Simulation summary

Ba2Au (I4/mmm) by rev-vdW-DF2 => lowest optical phonon at the zone centre (negative if imaginary) 54.13 cm⁻¹
CsLaS2 (P63/mmc) by HSE06 hybrid DFT (remark: doubtful: it includes the strain energy of another functional's geometry) => energy of formation -2.06 eV/atom
C16H13N3 (P-1) by r²SCAN+rVV10 => volume 9.1 Å³/atom
Cs3K3MgF8 (R-3m) by HSE06 hybrid DFT => computed band gap 6.59 eV
BaAlSi (P-6m2) by r2SCAN meta-GGA => width of hyperbolic range 0.20 eV, mean interband ε2 from 800 to 2500 nm 7.1
film of BeO (10-10) [P63mc] on LiI (100) [Fm-3m] by r²SCAN+rVV10 with HSE06 band edges => valence offset (film less substrate) -2.82 eV, conduction offset (film less substrate) 1.81 eV
C12H15ClN2OS (P-1) by r²SCAN+rVV10 => nearest neighbours (C–S) 1.77 Å
HfTi3O8 (Ia-3) by HSE06 hybrid DFT => computed least direct gap 4.00 eV, computed band gap with spin-orbit coupling 3.91 eV, density 6.30 g/cm³, energy above competing phases 225 meV/atom